DFT results

Calculations on Fe₂VS₄ in Cm, no. 8 with r²SCAN yield a rigidity modulus of 42.1 GPa, a Young modulus of 106 GPa, a Poisson's ratio ν of 0.26, a ρ_calc of 4.17 g/cm³, a modulus of hydrostatic compression of 73.9 GPa and an A^U of 0.11.

Calculations on La4Br5Cl in C2/m with LDA yield a DOS within ~0.4 eV of EF of 0.467 states/eV per atom.

Calculations on RbPuSnTe3 in P21/m with r²SCAN+rVV10 yield a heat of formation of -1.04 eV per atom.

Calculations on a crystalline Al₃Mg/a-Al₂O₃ gate stack, with 2 O/nm² at the interface with r²SCAN (remark: a learned potential made the glass; this method failed its lab check) yield an effective work function of the metal on the dielectric of 3.190 eV.